Simulation summary

At the r2SCAN meta-GGA level, SrRh4Sb12 (Im-3) shows a magnetic moment of 0.00 μB per formula unit. At the r2SCAN meta-GGA level, tetragonal Y6Fe9Al5 (I4/mcm, no. 140) shows a total moment μ_tot of 18.59 μB per formula unit. According to GGA-PBEsol, trigonal ScTiB2Cl2 (P3m1, no. 156) has a magnetic moment per formula unit of 0.00 μB. At the LDA (VWN) level, trigonal SnReS4 (P3m1, no. 156) (remark: another spin order may be lower) shows a total magnetic moment of 0.68 μB/formula unit. According to r2SCAN meta-GGA, trigonal BiRuSbO6 (P-31c, no. 163) has a net magnetic moment of 0.00 μB/formula unit. According to r2SCAN+rVV10, triclinic Sc2GeSe5 (P-1, no. 2) has a total spin moment of 0.00 μB/formula unit. At the GGA-PBEsol level, rhombohedral CoFe (R-3m, no. 166) shows a total moment μ_tot of 4.12 μB per formula unit. At the GGA-PBEsol level, CoNi4 (R-3m) shows a magnetic moment per formula unit of 4.11 μB. At the TM level, cubic antiperovskite Fe3ZnC shows a magnetic moment of 4.24 μB/formula unit. At the r2SCAN meta-GGA level, tetragonal BaCa3Sr2Fe2O12 (P-4, no. 81) (remark: doubtful; another spin order may be lower) shows a total magnetic moment per formula unit of 8.0 μB. At the WC level, tetragonal Mn2IrPtSn2 (P-4m2, no. 115) (remark: doubtful; another spin order may be lower) shows a total moment μ_tot of 7.12 μB per formula unit. At the r2SCAN meta-GGA level, monoclinic Ag4HgGe2S7 (Cc, no. 9) shows a total moment μ_tot of 0.00 μB per formula unit. According to HSEsol, rhombohedral Pt7IrO15F (R3, no. 146) has a total magnetic moment per formula unit of 0.00 μB. According to r2SCAN+U, orthorhombic LaFeO3 (lanthanum iron oxide) (Imma, no. 74) has a magnetic moment of 0.00 μB/formula unit. According to GGA-PBE, orthorhombic Be4AlPS4 (Imm2, no. 44) has a total magnetic moment per formula unit of 0.00 μB. At the r2SCAN+U level, triclinic LiMnFe2O4 (P1, no. 1) shows a total magnetic moment of 4.0 μB/formula unit.